Calculated properties

Within DFT-r2SCAN, Sr3Au3Zn8 (Immm, #71) is found to have an energy above hull of 79 meV/atom, a cohesive energy of 2.34 eV/atom, a states at Fermi level of 0.42 per eV per atom, an unenhanced Sommerfeld coefficient of 14.0 mJ/(mol K²), a density of 7.98 g/cm³ and a formation energy with spin-orbit coupling of -0.385 eV/atom.
Within DFT-r2SCAN, Sr6Pd2In (Immm, #71) is found to have an energy above hull of 39 meV/atom, a cohesive energy of 2.81 eV/atom, a states at Fermi level of 0.67 per eV per atom, an unenhanced Sommerfeld coefficient of 14.22 mJ/(mol K²) and a density of 4.42 g/cm³.
Within r²SCAN+rVV10, Rb3Ce3MgSe8 (R-3m, #166) is found to have an energy above hull of 66 meV/atom, a cohesive energy of 4.35 eV/atom, a states at Fermi level of 0.94 per eV per atom, an unenhanced Sommerfeld coefficient of 33.1 mJ/(mol K²) and a density of 4.53 g/cm³.
Within DFT-r2SCAN, WFe2Ni6 (C2/m, #12) is found to have an energy above hull of 155 meV/atom, a cohesive energy of 4.99 eV/atom, a states at Fermi level of 0.90 per eV per atom, an unenhanced Sommerfeld coefficient of 19.08 mJ/(mol K²), a density of 10.57 g/cm³ and a formation energy with spin-orbit coupling of 0.041 eV/atom.